Simulation summary

r2SCAN+U gives CrMg2O4 (space group Fd-3m, No. 227) a magnetic moment of 0.00 μB/formula unit. r2SCAN+rVV10 gives AuRb3Te (space group P6_3/m, No. 176) a total spin moment of 0.00 μB/formula unit. r2SCAN meta-GGA gives Zn2SnGeN4 (space group P-42m) a magnetic moment of 0.00 μB/formula unit. HSE06 hybrid DFT gives Ba2AuI4Br (space group C2/m) a total spin moment of 0.00 μB per formula unit. r2SCAN meta-GGA predicts that Mo2Na5Sc3Te10 (space group C2/m, No. 12) has a net moment m per formula unit of 0.00 μ_B. r2SCAN+rVV10 predicts that AlGeNaSe4 (space group I222, No. 23) has a total spin moment of 0.00 μB/formula unit. r2SCAN meta-GGA gives FePbSn (space group Ima2, No. 46) (remark: another spin order may be lower) a total magnetic moment of 2.70 μB/formula unit. r2SCAN meta-GGA predicts that CoGeRu3Si3 (space group R3, No. 146) (remark: another spin order may be lower) has a magnetic moment per formula unit of 1.10 μB.